Computed values

- Sr3Ni4Ga4 (space group I-43m): DFT (r2SCAN) real permittivity ε′ at 633 nm -0.93, ε″(633 nm) 15